Computed values

La4Th (No. 139) | DFT (r2SCAN) | volume of the unit cell (10 atoms): 359.6 Å³
YSc2In2N5 (No. 8) | SevenNet-l3i5 (machine-learned potential) | cell volume V (Z = 2): 257.2 Å³